- MnNi₂Si (#225): PET-OMat-S (machine-learned potential) volume of the unit cell (16 atoms) 183.4 Å³
- Ba₃FeWN₅ (#4): r²SCAN volume of the unit cell 375.0 Å³, number of formula units Z 2
- Nb₁₀Ga₇ (#162): r²SCAN+SOC volume of the unit cell (17 atoms) 286.6 Å³
- rutile germanium dioxide: GGA-PBE volume of the unit cell 59.49 Å³, number of atoms in the cell 6
- Pt5Zn (P4/mmm): MS1 volume of the unit cell 87.05 Å³, number of formula units Z 1, volume per atom 14.51 Å³
- Rb₄Te (#166): rev-vdW-DF2 volume of the unit cell (hexagonal axes) 1018 Å³, number of atoms in the cell 15, volume per atom 67.84 Å³
- InVS₂Se₂ (#156): PBE+D3(BJ) volume of the unit cell (6 atoms) 122.8 Å³
- TlNiTiTe₃ (#11): r²SCAN+rVV10 volume of the unit cell (12 atoms) 313.4 Å³, volume per atom 26.12 Å³
- WCoPt (#44): GGA-PBEsol volume of the unit cell (6 atoms) 80.90 Å³
- Cd₂Zn₃S₃Te₂ (#160): GGA-PBEsol volume of the unit cell (hexagonal axes) 744.9 Å³, number of formula units Z 3
- TaNb₄N₅ (#166): r²SCAN+rVV10 volume of the unit cell (hexagonal axes) 327.2 Å³, number of formula units Z 3
- neodymium cuprate (#139): r²SCAN volume of the unit cell (Z = 2) 184.4 Å³
- TiTa₂W₃N₆ (#156): r²SCAN volume of the unit cell (Z = 1) 123.6 Å³, volume per atom 10.30 Å³
- La₃BiO₆ (#148): r²SCAN volume of the unit cell (hexagonal axes) 1088 Å³, number of formula units Z 6
- Li3W4O4(PO4)5 (Cc): r²SCAN+U volume of the unit cell 1907 Å³, number of formula units Z 4, volume per atom 13.24 Å³
- Ti2TaWN4 (P3m1): GGA-PBEsol volume of the unit cell (8 atoms) 79.61 Å³, volume per atom 9.951 Å³
- L11 PtCu: MEAM (force field) volume of the unit cell (hexagonal axes, Z = 3) 82.91 Å³
- silica (#12): BEEF-vdW volume of the unit cell (96 atoms) 1644 Å³
- Ag₂In₂TeSe₃ (#5): r²SCAN volume of the unit cell 471.9 Å³, number of formula units Z 2, volume per atom 29.50 Å³
- Hf2SnN MAX phase (P63/mmc): r²SCAN volume of the unit cell 132.8 Å³, number of formula units Z 2
- Ti₂NbVO₈ (#47): DFT-LDA volume of the unit cell 124.2 Å³, number of formula units Z 1
- stibivanite (VSb₂O₅) (#15): r²SCAN+U volume of the unit cell 489.3 Å³, number of formula units Z 4
- copper(III) fluoride (#12): r²SCAN+rVV10 volume of the unit cell 188.6 Å³, number of atoms in the cell 16
- kesterite CZTS: revPBE+D3(BJ) volume of the unit cell 315.6 Å³, number of formula units Z 2